Simulation summary

1. CaPbI4 [C2/m]: r²SCAN+rVV10 shifted to the HSE06 gap refractive index in the long-wavelength limit 2.21, high-frequency relative permittivity 4.90, optical constant n at 589 nm 2.34, double refraction at long wavelengths 0.057, refractive-index anisotropy at 589 nm 0.071, reciprocal dispersive power 13
2. Al₂GeS [I4̄2d, tetragonal]: r²SCAN shifted to the HSE06 gap refractive index in the long-wavelength limit 2.95, high-frequency relative permittivity 8.69, optical constant n at 589 nm 3.37, double refraction at long wavelengths 0.067, refractive-index anisotropy at 589 nm 0.110, energy at which direct absorption first reaches 1 per micrometre 2.34 eV
3. BaGdSi₄N₇ [P6₃mc, hexagonal]: r²SCAN shifted to the HSE06 gap refractive index in the long-wavelength limit 2.17, high-frequency relative permittivity 4.70, optical constant n at 589 nm 2.22, double refraction at long wavelengths 0.007, refractive-index anisotropy at 589 nm 0.009, reciprocal dispersive power 33
4. CsNa₂Fe₃(P₂O₇)₂Cl [C2/c, monoclinic]: r²SCAN+U shifted to the HSE06 gap refractive index in the long-wavelength limit 1.68, high-frequency relative permittivity 2.83, optical constant n at 589 nm 1.70, double refraction at long wavelengths 0.028, refractive-index anisotropy at 589 nm 0.030, reciprocal dispersive power 55
5. K₂HgAcF₈ [P1̄, triclinic]: r²SCAN shifted to the HSE06 gap refractive index in the long-wavelength limit 1.62, high-frequency relative permittivity 2.61, optical constant n at 589 nm 1.70, double refraction at long wavelengths 0.216, refractive-index anisotropy at 589 nm 0.300, energy at which direct absorption first reaches 1 per micrometre 2.38 eV
6. Rb₂AuBr₅ [I4mm, tetragonal]: r²SCAN+rVV10 shifted to the HSE06 gap refractive index in the long-wavelength limit 2.55, high-frequency relative permittivity 6.52, double refraction at long wavelengths 1.021, refractive-index anisotropy at 589 nm 0.573, energy at which direct absorption first reaches 1 per micrometre 1.53 eV, calculated onset energy in excess of the band gap E_g 0.03 eV
7. Cs₃CeHo₂Te₆ [C2/m, monoclinic]: r²SCAN+rVV10 shifted to the HSE06 gap refractive index in the long-wavelength limit 2.33, high-frequency relative permittivity 5.43, optical constant n at 589 nm 2.49, double refraction at long wavelengths 0.093, refractive-index anisotropy at 589 nm 0.143, energy at which direct absorption first reaches 1 per micrometre 3.08 eV
8. CaTi₂O₅ [Cmcm, orthorhombic]: r²SCAN shifted to the HSE06 gap refractive index in the long-wavelength limit 2.09, high-frequency relative permittivity 4.35, optical constant n at 589 nm 2.15, double refraction at long wavelengths 0.067, refractive-index anisotropy at 589 nm 0.066, reciprocal dispersive power 24